Simulation summary

| crystal | symmetry | functional | remark | result |
|---|---|---|---|---|
| HfZr2Ni4Sb4 | I-42m | r2SCAN+SOC | The undoped crystal's own electrons and holes change the coefficient by 10 μV/K or more up to 10¹⁸ per cm³ at 600 K and up to 10¹⁹ at 900 K, and the second set's often at heavier doping and lower temperature too. Those values, of which some even have their sign reversed, hang on the gap, and on giving electrons and holes the same relaxation time. HSE06 gives these bands a gap of 0.82 eV | undoped Seebeck coefficient with scattering by density of states (600 K) -377 μV/K; undoped Seebeck coefficient with scattering by density of states (900 K) -334 μV/K |
| RbAu3Se2 | P-3m1 | r2SCAN+SOC | - | undoped Seebeck coefficient with scattering by density of states (900 K) -139 μV/K |
| cubic BaSnO3 | Pm-3m | r2SCAN+SOC | - | undoped Seebeck coefficient with scattering by density of states (900 K) -809 μV/K |
| Cu2ZnSiTe2Se2 | Fmm2 | r2SCAN+SOC | The undoped crystal's own electrons and holes change the coefficient by 10 μV/K or more up to 10¹⁹ per cm³ at 600 K and up to 10¹⁹ at 900 K, and the second set's often at heavier doping and lower temperature too. Those values, of which some even have their sign reversed, hang on the gap, and on giving electrons and holes the same relaxation time. r2SCAN usually makes a gap too narrow. HSE06 gives these bands a gap of 0.85 eV | undoped Seebeck coefficient with scattering by density of states (300 K) -337 μV/K; undoped Seebeck coefficient with scattering by density of states (600 K) -251 μV/K; undoped Seebeck coefficient with scattering by density of states (900 K) -199 μV/K |
| Sn2P2S6 | R-3 | r2SCAN+SOC | - | undoped Seebeck coefficient with scattering by density of states (900 K) -181 μV/K |
| Sc2OSe2 | C2/m | r2SCAN+SOC | - | undoped Seebeck coefficient with scattering by density of states (900 K) 250 μV/K |
| AgBiCr2O8 | I-4 | r2SCAN+SOC | The undoped crystal's own electrons and holes change the coefficient by 10 μV/K or more up to 10¹⁹ per cm³ at 900 K, and the second set's often at heavier doping and lower temperature too. Those values hang on the gap, and on giving electrons and holes the same relaxation time. r2SCAN usually makes a gap too narrow. HSE06 gives these bands a gap of 2.28 eV; The holes are so heavy that they may hop rather than move in bands, which the calculation assumes | undoped Seebeck coefficient with scattering by density of states (900 K) -716 μV/K |
| Ba2Zn2O2TeSe | P3m1 | HSE06+SOC | - | undoped Seebeck coefficient with scattering by density of states (900 K) -548 μV/K |